Crystal & Space group & Functional & Modulus of elasticity in shear [GPa] & Young modulus [GPa] & Poisson coefficient & ρ_calc [g/cm^3] & Bulk modulus [GPa] & Universal anisotropy \\
\hline
C₄H₁₄F₆N₂O₆P₂U₂ & No. 14 & r²SCAN+rVV10 & 19.5 & 51.1 & 0.31 & 4.03 & 41.4 & 1.5 \\